DFT results

Formula & Symmetry & Functional & Remark & Result \\
\hline
tetragonal Pd₉Ni₂Au & No. 123 & r2SCAN & doubtful & volume of the unit cell (Z = 1) 175.1 Å³ \\
triclinic K₂B₁₂F₁₂·4H₂O & No. 2 & r2SCAN & - & volume of the unit cell (Z = 2) 836.8 Å³ \\
chlorargyrite (AgCl) & - & PBE & - & volume of the unit cell 176.1 Å³; number of atoms in the cell 8 \\
CuPt-ordered InGaSb₂ & - & PBEsol & - & volume of the unit cell (hexagonal axes, 12 atoms) 378.9 Å³; volume per atom 31.58 Å³ \\
rhombohedral CrTaNb₂N₄ & No. 166 & PBEsol & - & volume of the unit cell (hexagonal axes, Z = 3) 239.9 Å³ \\
orthorhombic Li₂USe₃ & No. 65 & r2SCAN & - & volume of the unit cell (Z = 2) 300.8 Å³ \\
HfSe2 & R-3m & rev-vdW-DF2 & - & volume of the unit cell (hexagonal axes, 9 atoms) 233.3 Å³ \\
monoclinic CoCu & No. 10 & MEAM (force field) & - & volume of the unit cell 69.71 Å³; number of atoms in the cell 6; volume per atom 11.62 Å³ \\
Cs4AsI & Imma & PET-MAD-S 1.6 (machine-learned potential) & - & volume of the unit cell 2810 Å³; number of formula units Z 8 \\
Cd2Hg4Te3SSe2 & P1 & Stillinger-Weber (force field) & - & volume of the unit cell (12 atoms) 361.7 Å³ \\
tetragonal HfZrTi₂V₂Ru₂ & No. 115 & PBEsol & - & volume of the unit cell 126.3 Å³; number of formula units Z 1 \\
monoclinic HfNbO₄ & No. 14 & PBE & - & volume of the unit cell 149.2 Å³; number of formula units Z 2 \\
orthorhombic Nb₃B₄ & No. 71 & r2SCAN & - & volume of the unit cell 146.3 Å³; number of formula units Z 2; volume per atom 10.45 Å³ \\
triclinic Cu₂Be₂GeO₅ & No. 1 & r2SCAN & - & volume of the unit cell 748.8 Å³; number of atoms in the cell 80 \\
antiperovskite MgNi₃C & - & BLYP & - & volume of the unit cell 57.85 Å³; number of formula units Z 1 \\
monoclinic WSb₂Se₅ & No. 14 & r2SCAN+rVV10 & - & volume of the unit cell 1629 Å³; number of formula units Z 8 \\
monoclinic Rb₂CdHfO₄ & No. 10 & r2SCAN & - & volume of the unit cell (Z = 1) 126.6 Å³ \\
orthorhombic NaLiTe & No. 62 & r2SCAN+rVV10 & - & volume of the unit cell 289.3 Å³; number of atoms in the cell 12; volume per atom 24.11 Å³ \\
Cd3Zn3S4Se2 & P3m1 & PBEsol & - & volume of the unit cell 275.6 Å³; number of atoms in the cell 12 \\
Sc5Ru & C2/m & PET-MAD-S 1.6 (machine-learned potential) & - & volume of the unit cell 265.7 Å³; number of formula units Z 2 \\
hexagonal ZrSi₂ & No. 180 & PBEsol & - & volume of the unit cell (Z = 3) 146.4 Å³; volume per atom 16.27 Å³ \\
antifluorite Be₂B & - & PBEsol & - & volume of the unit cell (Z = 4) 94.44 Å³; volume per atom 7.870 Å³ \\
orthorhombic W₃S₈O & No. 65 & vdW-DF-cx & - & volume of the unit cell 626.1 Å³; number of formula units Z 2 \\
tetragonal BaY₄Ca & No. 123 & HSE06 & - & volume of the unit cell 234.4 Å³; number of atoms in the cell 6; volume per atom 39.07 Å³ \\